Simulation summary

Q: What does DFT (r2SCAN) give for MgIrGe2 (Cmcm)?
A: The E above hull is 11 meV atom⁻¹, the cohesive energy Ec is 4.54 eV atom⁻¹, the electronic density of states at the Fermi level N(EF) is 0.25 per eV per atom, the unrenormalized Sommerfeld coefficient γ0 is 2.36 mJ/(mol K²), the volumetric mass density is 9.02 g cm⁻³ and the formation energy per atom including spin-orbit coupling is -0.379 eV atom⁻¹.